First-principles data

At the r2SCAN level, TiNi2Zn [Fm-3m] shows a volume-specific absorption cross-section σ_abs/V of a small sphere in H₂O (400–700 nm) of 10 μm²/μm³ and a volume-specific absorption cross-section σ_abs/V of a small sphere in H₂O (700–1350 nm) of 7.4 μm²/μm³.
According to r2SCAN+U, Ba4Nb3O12Ti [Im-3m] has a V_zz at the Ba nucleus of -2.21 ×10²¹ V/m², a quadrupole asymmetry parameter for barium of 0.00, a magnitude of C_Q(Ba) of 12.6 MHz, a highest pure quadrupole resonance frequency of barium of 6.30 MHz, a V_zz at the Ti nucleus of 0.00 ×10²¹ V/m² and a V_zz at the Nb nucleus of -0.31 ×10²¹ V/m².